Computed values

Zr2P4O13S in C2 by r2SCAN+rVV10 => magnetic moment per formula unit 0.00 μB
corundum vanadium trioxide in R-3c by optB88-vdW+U (remark: other calculations of this phase find no net moment) => magnetic moment 4.0 μB/formula unit
FeAuSe2 in I-42d by r2SCAN+rVV10 (remark: the magnetic order is undecided) => total spin moment 0.00 μB per formula unit
CeCuGe in P63/mmc by PBE => net moment 0.97 μB/formula unit